First-principles data

At the AM05 level, InAl3N3Sb (Cm) shows an electronic density of states near the Fermi level (within about 0.2 eV) of 0.213 states/eV per atom.
According to DFT-PBEsol, Ca2AuCu4As3 (P-4m2) (+1.2% biaxial strain in the (001) plane) has an electronic density of states near the Fermi level (within about 0.2 eV) of 0.335 states/eV per atom and a mean in-plane stress σ∥ (positive = tensile) of 1.245 GPa.
According to WC, AlCo₄Nb (F-43m) has an electronic density of states near the Fermi level (within about 0.2 eV) of 1.219 states/eV per atom.
At the DFT-r2SCAN level, hexagonal tungsten monocarbide (P-6m2) (uniaxial strain ε = +2.4% along [0001]) shows an electronic density of states near the Fermi level (within about 0.2 eV) of 0.117 states/eV per atom, an E(ε) − E(0) of 16.72 meV per atom and a uniaxial normal stress (compression negative) of 21.08 GPa.
At the DFT-PBEsol level, Al₃Rh (Cmcm) shows an electronic density of states near the Fermi level (within about 0.2 eV) of 0.365 states/eV per atom, a GH of 59.25 GPa, a Young's modulus E in the Hill approximation of 155.5 GPa, a Poisson's ratio νH in the Hill approximation of 0.312, a longitudinal wave velocity of the polycrystalline aggregate of 6.407 km s⁻¹ and a vt (polycrystal) of 3.347 km s⁻¹.
According to DFT-PBEsol, AgTeS₂ (Pmn2₁) (biaxially strained by +2% in the (010) plane) (remark: doubtful: the average over energy may be far from the value at the Fermi level itself, and can even change the other way) has an electronic density of states near the Fermi level (within about 0.2 eV) of 0.241 states/eV per atom.
At the rMS-RPBEl level, NiAs-type niobium(II) sulfide (P6₃/mmc) shows an electronic density of states near the Fermi level (within about 0.2 eV) of 0.650 states/eV per atom and a Fermi-surface average of vF of 5.672 10⁵ m/s.
At the DFT-PBEsol level, Zn₂PdCoN (P4/mmm) shows an electronic density of states near the Fermi level (within about 0.2 eV) of 0.557 states/eV per atom, a GH of 42.63 GPa, a Young's modulus E in the Hill approximation of 117.7 GPa, a C11 of 196.7 GPa, a C12 of 107.3 GPa and a C13 of 136.3 GPa.
According to DFT-HSE06, Sc₃As₂S (P-3m1) (biaxially strained by +2.4% in the (0001) plane) has an electronic density of states near the Fermi level (within about 0.2 eV) of 0.260 states/eV per atom, an E(ε) − E(0) of 12.45 meV per atom and a mean in-plane stress σ∥ (positive = tensile) of 4.087 GPa.
According to mBEEF, InPt₂Zn (Cmcm) has an electronic density of states near the Fermi level (within about 0.2 eV) of 0.240 states/eV per atom.
According to HSE12s, a (010)-oriented CdNa₆Ge₂ surface (C2/m) (slab thickness = 7.8 Å) has an electronic density of states near the Fermi level (within about 0.2 eV) of 0.360 states/eV per atom.
At the DFT-PBEsol level, MoTi₂Ge₆ (C222) shows an electronic density of states near the Fermi level (within about 0.2 eV) of 0.333 states/eV per atom.
According to MVS, SnCu₄Ag (F-43m) has an electronic density of states near the Fermi level (within about 0.2 eV) of 0.376 states/eV per atom.
According to PBEsol+D3(BJ), α-Sn (Fd-3m) (+1.5% biaxial strain in the (001) plane) has an electronic density of states near the Fermi level (within about 0.2 eV) of 0.062 states/eV per atom, an E(ε) − E(0) of 2.835 meV per atom and a mean in-plane stress σ∥ (positive = tensile) of 0.892 GPa.
At the AM05 level, MoW₅ (P4/mmm) (constrained to the Nb₅Mo lattice) shows an electronic density of states near the Fermi level (within about 0.2 eV) of 0.507 states/eV per atom.
According to vdW-DF-cx, ordered Sr₀.₅Ca₁.₅Ge₃ (Pm) has an electronic density of states near the Fermi level (within about 0.2 eV) of 0.226 states/eV per atom.